DFT results

Q: What does PBEsol give for tetragonal Ca$_2$Ir$_2$GaGe (P4mm, tetragonal)?
A: The conventional cell volume is 121.3 Å³ and the number of formula units Z is 1.

Task: estimate the PET-OMat-S (machine-learned potential) result for CuAl3 (Cmmm).
Answer: conventional cell volume (Z = 2) 119.8 Å³

Task: estimate the MACE-MPA-0 (machine-learned potential) result for tetragonal SmSF (P4/nmm, tetragonal).
Answer: conventional cell volume (Z = 2) 105.1 Å³ and volume per atom 17.52 Å³

Task: estimate the r2SCAN result for orthorhombic MnFeIn (Pnma, orthorhombic).
Answer: conventional cell volume (Z = 4) 189.9 Å³